LDA (VWN) predicts that Ir3Pd (Pm-3m) (remark: doubtful: it includes the strain energy of another functional's geometry) has an alloy formation energy referenced to the Fm-3m phases of palladium and iridium of 170.7 meV atom⁻¹.
PW91 gives IrPd3 (Pm-3m) (remark: doubtful: it includes the strain energy of another functional's geometry) an alloy formation energy referenced to the Fm-3m phases of palladium and iridium of 133.7 meV atom⁻¹.